Calculations on ZnSnO3 [Amm2, No. 38] with DFT (LDA) (remark: doubtful) yield a directionally averaged hole effective mass (harmonic mean) of 1.398 m₀. Calculations on InS [Pnnm, No. 58] (+1.5% strain along [001], no Poisson relaxation) with GLLB-SC (remark: doubtful: a control may not isolate what it is meant to, or may not be quite as described) yield a directionally averaged hole effective mass (harmonic mean) of 0.779 m₀.